Calculated properties

r2SCAN meta-GGA predicts that hexagonal YbMgGa4 in #187 has a DOS at E_F of 0.22 per eV per atom.

r2SCAN meta-GGA predicts that tetragonal GdYZn2As2O2 in #99 has a magnetization M of 0.00 μ_B/atom.

r²SCAN+rVV10 gives tetragonal La2YAs2 in #127 a zz component of the La electric-field-gradient tensor in its principal axis system of -8.44 ×10²¹ V/m², an electric field gradient asymmetry η at the lanthanum nucleus of 0.46, a La NQCC (absolute value) of 42.0 MHz, a highest La NQR frequency of 8.82 MHz, a zz component of the Y electric-field-gradient tensor in its principal axis system of -0.89 ×10²¹ V/m² and an electric field gradient asymmetry η at the yttrium nucleus of 0.00.

r2SCAN meta-GGA predicts that orthorhombic La4PTe3 in #65 has an enthalpy of formation of -1.88 eV/atom.

r²SCAN shifted to the HSE06 gap gives rhombohedral LiAgF6 in #148 a refractive index for 589 nm light polarised normal to the c axis of 2.11 and a c-axis refractive index at 589 nm of 2.14.

r2SCAN meta-GGA predicts that cubic Hf3GeO8 in #215 has an enthalpy of formation of -3.33 eV/atom.

r2SCAN meta-GGA predicts that tetragonal ordered Mg0.2Cd0.8O in #82 (-1.5% uniaxial strain along [001]) has a lowest ω_opt(Γ) (< 0 if imaginary) of 80.30 cm-1.

r²SCAN with HSE06 band edges predicts that the Al_Si defect in 4H-silicon carbide (site 2b at 1/3 2/3 0.25, in the growth that favours it most) (remark: further charges may be stable) has a formation energy ΔE_f with the Fermi level at the center of the bandgap of 0.56 eV.

r2SCAN meta-GGA predicts that monoclinic Ti3TaNb in #12 has a zz component of the Ta electric-field-gradient tensor in its principal axis system of 2.23 ×10²¹ V/m², an electric field gradient asymmetry η at the tantalum nucleus of 0.09, a Ta NQCC (absolute value) of 171 MHz, a highest Ta NQR frequency of 36.6 MHz, a zz component of the Nb electric-field-gradient tensor in its principal axis system of 4.87 ×10²¹ V/m² and an electric field gradient asymmetry η at the niobium nucleus of 0.46.

HSE06 hybrid DFT gives hexagonal MnV2S3 in #193 a theoretical direct gap E_g^dir of 2.90 eV.

r2SCAN meta-GGA predicts that cubic V4SiTe4S4 in #216 has a zz component of the Te electric-field-gradient tensor in its principal axis system of 41.5 ×10²¹ V/m², an electric field gradient asymmetry η at the tellurium nucleus of 0.02, a zz component of the S electric-field-gradient tensor in its principal axis system of -3.38 ×10²¹ V/m², an electric field gradient asymmetry η at the sulfur nucleus of 0.15, a S NQCC (absolute value) of 5.68 MHz and a highest S NQR frequency of 2.85 MHz.

r²SCAN+rVV10 gives CaPb2SnSe4 in P2/m a number of 6s electrons per lead atom in filled states of 2.0, a barycentre of the filled part of the Pb 6s band referenced to the valence band edge E_v of -8.09 eV, a number of 6p electrons per lead atom in filled states of 1.6, a number of 5s electrons per tin atom in filled states of 1.9, a barycentre of the filled part of the Sn 5s band referenced to the valence band edge E_v of -6.10 eV and a number of 5p electrons per tin atom in filled states of 1.7.

r²SCAN with spin–orbit coupling predicts that tetragonal ordered ZnTe0.5S0.5 in #115 has a r2SCAN+SOC band gap of 1.20 eV. When ZnTe0.5S0.5 (alloy) is measured, the band gap is 2.36 eV.

r²SCAN+D3(BJ)-ATM gives tetragonal K2TlInCl8 in #82 (at 3 GPa) a relative permittivity ε_r (electronic contribution, averaged over directions) of 3.028, a mean long-wavelength refractive index of 1.740 and a birefringence Δn (n_e − n_o) of -0.012.

r²SCAN+rVV10 gives monoclinic RbCrP2Se4S3 in #5 a number of 4p electrons per rubidium atom in filled states of 6.0, a barycentre of the filled part of the Rb 4p band referenced to the valence band edge E_v of -10.51 eV, a number of 3d electrons per chromium atom in filled states of 4.7, a barycentre of the filled part of the Cr 3d band referenced to the valence band edge E_v of -1.80 eV, a number of 3p electrons per phosphorus atom in filled states of 2.9 and a number of 4p electrons per selenium atom in filled states of 4.5.

r2SCAN meta-GGA predicts that cubic MgZrCoPt in #216 has an enthalpy of formation of -0.65 eV/atom.

r2SCAN meta-GGA predicts that NaAlO2 in Pna21 has a volume per atom of 12.3 A^3/atom.

DFT (PBEsol) gives tetragonal Sr2Zn4Ga3Sn in #115 (-2.4% biaxial strain in the (110) plane) a DOS near E_F (about ±0.2 eV) of 0.348 states/eV per atom, an elastic strain energy of 8.053 meV per atom and an average of the two in-plane principal stresses (tension taken as positive) of -2.734 GPa.

r²SCAN and HSE06 gives wurtzite manganese(II) sulfide a frequency of the strongest IR mode of 285 cm-1, a highest infrared intensity among the vibrational modes of 338 km/mol, an infrared intensity sum of 527 km/mol and a max. polar LO freq. of 350 cm-1.

r²SCAN+rVV10 gives a-Si<sub>0.75</sub>Ba<sub>0.25</sub>O<sub>0.65</sub>N<sub>0.73</sub> (remark: a learned potential made the glass) a density (d) of 3.612 g/cm³, a Young modulus of 92.720 GPa, an average cation coordination number of 4.742, an average distance between bonded atoms of 2.129 Å and an energy of formation from the elements of -2.025 eV/atom.

r²SCAN with HSE06 band edges gives the v_Si defect in cubic Li2MgSi in #215 (in the growth that favours it most) (remark: further charges may be stable) a formation energy ΔE_f with the Fermi level at the center of the bandgap of 1.36 eV.

r2SCAN meta-GGA gives monoclinic Cs2CuAsO4 in #11 an electron m* at 9° relative to the a–b plane normal of 0.52 m_e, an electron effective mass along b of 0.67 m_e and an electron effective mass at 9° from the a axis of 0.79 m_e.

r2SCAN meta-GGA gives orthorhombic CaLa5In6 in #65 a colour parameter L* of 83, an a* (CIELAB colour) of -3, a b* of 3 and a CIELAB chroma C* of 5.

r2SCAN meta-GGA predicts that rhombohedral Ta3VC4 in #166 has a magnetization M of 0.00 μ_B/atom.

r2SCAN meta-GGA gives orthorhombic ordered Mg0.5Zn0.5S in #33 a volume per atom of 21.1 A^3/atom.

r2SCAN meta-GGA gives the cubic MgZr3N(111) surface in #221 (terminated by a half layer of N, with MgZr3 beneath) a change in distance of the outermost N atoms from the slab midplane on relaxation of -0.53 Å.

r2SCAN meta-GGA gives Ca6MgZn5 in Cmmm an average Bader charge of Ca of 1.27 e, an average Bader charge of Mg of -0.38 e and an average Bader charge of Zn of -1.45 e.

r2SCAN meta-GGA gives orthorhombic PdGeSe in #29 an average Bader charge of Pd of -0.18 e, an average Bader charge of Ge of 0.62 e and an average Bader charge of Se of -0.44 e.

r²SCAN+rVV10 gives orthorhombic Rb5O2F in #63 an electron effective mass m_n* (density of states) of 0.47 m_e, an effective density of states at the conduction band edge at room temperature of 8.1e+18 per cm³, an energy distance from the lowest conduction band to the next of 0.62 eV, a hole effective mass of 8.5 m_e, an effective hole mass for density of states calculations of 15 m_e and a valence band effective density of states N_v at room temperature of 1.5e+21 per cm³.

r²SCAN+U predicts that orthorhombic La3CoO7 in #63 has a volume dependence of the magnetic moment, ∂ln m/∂ln V of 1.30 and a bulk modulus (K) of 107 GPa.

r2SCAN meta-GGA predicts that rhombohedral Ba2Pd6SnP in #166 has a reflectivity (450 nm) of 47 %, a reflectivity (550 nm) of 48 %, a reflectivity (633 nm) of 50 % and a reflectivity (650 nm) of 50 %.

B3LYP gives cubic Sn3P4 in #215 a theoretical smallest direct gap of 1.661 eV.